[r²SCAN] RhW (P4/mmm): atomic volume = 14.6 Å^3/atom